First-principles data

Pt6Ni5Si (Cmmm)
functional: PBEsol+DMFT
Sommerfeld coefficient γ: 85.15 mJ/(mol K²)

monoclinic YFeC$_{2}$ (Cc)
functional: PBEsol+DMFT
Sommerfeld coefficient γ: 10.100 mJ/(mol K²)

tetragonal ScNi$_{2}$P$_{2}$ (I4/mmm)
functional: PBEsol+DMFT
Sommerfeld coefficient γ: 3.490 mJ/(mol K²)

(100)-oriented tetragonal CaNbIr$_{2}$Al surface (I-4m2), film 6.2 angstroms in thickness
functional: PBEsol+DMFT
Sommerfeld coefficient γ: 11.205 mJ/(mol K²)

rhombohedral TiBi$_{2}$ScO$_{6}$ (R3), lattice fixed to that of TiBi$_{2}$FeO$_{6}$
functional: PBEsol+DMFT
Sommerfeld coefficient γ: 23.69 mJ/(mol K²)

(10-10)-oriented hexagonal Ti$_{2}$ZnAl$_{3}$ surface (P6$_{3}$/mmc), film 8.9 angstroms in thickness
functional: PBEsol+DMFT
Sommerfeld coefficient γ: 20.178 mJ/(mol K²)

Hf2CrMn3 (R-3m), +1.5% uniaxial strain along [1-100]
functional: PBEsol+DMFT
Sommerfeld coefficient γ: 57.396 mJ/(mol K²)

cubic YScPd$_{2}$ (Fm-3m)
functional: PBEsol+DMFT
Sommerfeld coefficient γ: 5.944 mJ/(mol K²)

Co2Mg3 (P-3m1)
functional: PBEsol+DMFT
Sommerfeld coefficient γ: 35.040 mJ/(mol K²)

tetragonal Ti$_{4}$NbCo (P4/mmm)
functional: PBEsol+DMFT
Sommerfeld coefficient γ: 20.736 mJ/(mol K²)

rhombohedral Ta$_{2}$W$_{3}$Mo$_{2}$ (R-3m)
functional: PBEsol+DMFT
Sommerfeld coefficient γ: 6.776 mJ/(mol K²)

tetragonal HfCo$_{2}$Ag (P4/mmm)
functional: PBEsol+DMFT
Sommerfeld coefficient γ: 32.952 mJ/(mol K²)

rhombohedral Y$_{2}$AlCo$_{3}$ (R-3m)
functional: PBEsol+DMFT
Sommerfeld coefficient γ: 15.858 mJ/(mol K²)

orthorhombic Zr$_{2}$TiPt$_{4}$Si$_{4}$ (Immm), uniaxial strain ε = +1.2% along [010]
functional: PBEsol+DMFT
Sommerfeld coefficient γ: 6.61 mJ/(mol K²)

orthorhombic IrRh (Pmmn)
functional: PBEsol+DMFT
Sommerfeld coefficient γ: 5.442 mJ/(mol K²)

Co$_{2}$AlSi, (110)-oriented slab, ~8 Å thick, indexed on the ordered crystal's axes, outermost Al replaced by In
functional: PBEsol+DMFT
Sommerfeld coefficient γ: 14.784 mJ/(mol K²)

tetragonal Co$_{2}$Ir (I4/mcm)
functional: PBEsol+DMFT
Sommerfeld coefficient γ: 39.60 mJ/(mol K²)

orthorhombic PdAgCuO$_{4}$ (Imma), biaxial ε$_{∥}$ = +0.5%, (001) plane
functional: PBEsol+DMFT
Sommerfeld coefficient γ: 19.838 mJ/(mol K²)

tetragonal Mg$_{3}$Zr$_{2}$Ru (P4/mmm)
functional: PBEsol+DMFT
Sommerfeld coefficient γ: 15.240 mJ/(mol K²)

tetragonal FeIr$_{2}$Rh (I-4m2)
functional: PBEsol+DMFT
Sommerfeld coefficient γ: 38.456 mJ/(mol K²)

cubic Mg$_{2}$AuRh (Fm-3m)
functional: PBEsol+DMFT
Sommerfeld coefficient γ: 5.540 mJ/(mol K²)

cubic ScZrRuCo (F-43m)
functional: PBEsol+DMFT
Sommerfeld coefficient γ: 5.652 mJ/(mol K²)

monoclinic WTiSi$_{2}$ (P2$_{1}$/m)
functional: PBEsol+DMFT
Sommerfeld coefficient γ: 4.612 mJ/(mol K²)

orthorhombic RhCo$_{5}$Ni$_{2}$ (Pmmn)
functional: PBEsol+DMFT
Sommerfeld coefficient γ: 142.24 mJ/(mol K²)